trigonal Ag1 Se2 Zr1 (P-3m1) by r2SCAN+rVV10 -> net magnetization 0.00 μ_B/atom